First-principles data

Formula, Space group, Theory, Unit-cell volume (12 atoms) [Å³], Volume per atom [Å³]
Sm2Lu2BiSb, I4mm, r2SCAN, 346.7, 28.89